amorphous Sn39Ga37In24 oxide / r2SCAN with HSE06's shift (remark: a learned potential made the glass) / refractive index (633 nm): 2.045